DFT results

Calculations on Ti3N (space group R-3c) with vdW-DF2 yield a density of states N(E) averaged over approximately E_F ± 0.2 eV of 0.917 states/eV per atom.

Calculations on a (001) film of EuVO₄ (approximately 11 Å thick, with S on the outermost O sites) with HSE06 hybrid DFT (remark: doubtful: the run may have ended in a false, metastable or unconverged electronic or spin state) yield a density of states N(E) averaged over approximately E_F ± 0.2 eV of 0.319 states/eV per atom, an electron spin polarization in an energy window around E_F of 88.02 % and a maximum spin magnetic moment on a single atom of 6.485 Bohr magnetons.